Calculated properties

According to r2SCAN, RhAsTe (#198) has an elastic tensor component C11 of 275 GPa, an elastic tensor component C12 of 55.5 GPa and an elastic tensor component C44 of 70.6 GPa.
At the r2SCAN level, La2Ni3Si6 (Cmmm) shows an Im ε_inter at ħω = 3 eV of 14 and an Im ε_inter at ħω = 5 eV of 13.
According to r2SCAN, CoNiBeSi (#4) has a largest atomic magnetic moment of 0.93 μB, a magnetisation μ0M of 0.30 T, a spin polarization ratio at the Fermi energy (absolute value) of 15 % and a lowest energy among non-FM spin configurations, referenced to FM of 20 meV per magnetic atom.
At the HSE06 level, InFeF6 (#2) (remark: doubtful: two programs disagree under PBEsol) shows a length of lattice vector a of 5.467 angstrom and a b-axis length of 5.467 angstrom.
According to r2SCAN, TaCoAu2 (#99) has an absolute value of the nuclear quadrupole coupling constant of cobalt of 28.8 MHz and a frequency of the uppermost Co NQR line of 6.18 MHz.
According to r2SCAN, Th2Al (I4/mcm) has a Th 6d projected DOS at the Fermi level (states/eV per Th atom) of 0.79, a Th 5f projected DOS at the Fermi level (states/eV per Th atom) of 0.23 and an Al 3p projected DOS at the Fermi level (states/eV per Al atom) of 0.44.
At the HSE06 level, MgCo2P2 (#139) shows a calculated band gap Eg of 0.00 eV.
According to r²SCAN+rVV10, BiRuO4 (P21) has a heat of formation of -1.19 eV atom⁻¹.
According to r2SCAN, Hf2ZrPd3 (#123) has a D(EF) of 0.78 per eV per atom.
At the r2SCAN level, HoMo3B7 (#62) shows a plasma frequency ωp of 2.87 eV, a square root of the mean-square Fermi velocity of 3.72 ×10⁵ m/s, a product of electrical resistivity ρ and carrier mean free path λ of 23.4 ×10⁻¹⁶ Ω m², a minimum plasma frequency of 2.29 eV, a largest intraband plasma frequency of 3.42 eV and a best-axis ρλ of 16.3 ×10⁻¹⁶ Ω m².
At the r2SCAN level, a Ca3Al3SbSi2O14(20-21) slab (#150) (remark: may be polar) shows an E_surf of 1.53 J m⁻².
At the r2SCAN level, CaB4O6F2 (P-1) shows an elastic tensor component C45 of -0.7 GPa, an elastic tensor component C46 of 1.3 GPa and an elastic tensor component C56 of -2.8 GPa.